DFT results

PBEsol predicts that Ba2LaBiO6 (Fm-3m) has a formation energy of -2.46 eV per atom.

r2SCAN+rVV10 predicts that RaEuAgS3 (C2/m) has a states at the Fermi level per eV per atom of its element (Ag 4d) of 0.29, a states at the Fermi level per eV per atom of its element (Ra 6d) of 0.051, a states at the Fermi level per eV per atom of its element (Eu 5d) of 0.044, a states at the Fermi level per eV per atom of its element (Eu 4f) of 2.42 and a states at the Fermi level per eV per atom of its element (S 3p) of 0.41.

r2SCAN gives Mg3Ru2In5 (Cm) a density of 5.98 g/cm³, an energy above competing phases of 34 meV/atom, a cohesive energy of 3.13 eV/atom and a states at Fermi level of 0.44 per eV per atom.

r2SCAN gives half-Heusler TiIrAs (remark: signs depend on the cell's orientation) an electrons' part of the Pockels coefficient (r41) of 2.53 pm/V.

r2SCAN+SOC gives MnTeSe4 (C2/m) a magnetic anisotropy constant of 0.57 MJ/m³, a magnetic anisotropy energy of 0.52 meV per magnetic atom, a magnetic anisotropy field of 6.0 T, a magnetic hardness parameter of 3.51, a bound on the energy product of 12 kJ/m³ and a spin magnetisation of 0.24 T.

HSE06+BSE predicts that SrNiSeO6 (P312) (at 6 GPa) has an energy of the lowest bright exciton of 2.309 eV.

r2SCAN gives La2Ag2Ga3 (C2/m) a unscreened plasma energy of free electrons of 3.42 eV, a least unscreened plasma energy over polarisations of 3.04 eV, a lowest plasmon of 12.31 eV, a plasmonic quality −ε1/ε2 at 633 nm of 0.06, a sunlight absorbed by an opaque piece of 40 % and a daylight through a 10 nm film of 21 %.

r2SCAN predicts that BaIr2Cd (R-3m) has a lowest optical phonon at the zone centre (negative if imaginary) of 38.86 cm⁻¹.

r2SCAN predicts that Ba2Ag5Ga3 (P-4m2) has a field gradient Vzz (Ba) of -1.99 ×10²¹ V/m², a field gradient's asymmetry (Ba) of 0.04, a quadrupole coupling size (Ba) of 11.4 MHz and a highest NQR line (Ba) of 5.68 MHz.

r2SCAN+SOC predicts that p-type carriers in Zr2NiRuSb2 (I-42d) (remark: The undoped crystal's own electrons and holes change the coefficient by 10 μV/K or more up to 10¹⁸ per cm³ at 600 K and up to 10¹⁹ at 900 K, and the second set's often at heavier doping and lower temperature too. Those values, of which some even have their sign reversed, hang on the gap, and on giving electrons and holes the same relaxation time. HSE06 gives these bands a gap of 0.83 eV) has a Seebeck coefficient at 900 K (doping 1e+18 per cm³) of -44 μV/K, a Seebeck coefficient at 900 K (doping 1e+19 per cm³) of 347 μV/K, a Seebeck coefficient at 900 K (doping 1e+20 per cm³) of 378 μV/K and a Seebeck coefficient at 900 K (doping 1e+21 per cm³) of 213 μV/K.

r2SCAN with HSE06 band edges gives Y on SiGe(001) an electron barrier of 0.232 eV and a hole barrier of 0.802 eV.

r2SCAN gives Zn2MoO4(TeO3) (P21) (at 300 K) a frequency below which heat is carried in 100 nm grains (50%) of 42 cm-1 and a frequency below which heat is carried in 100 nm grains (90%) of 183 cm-1.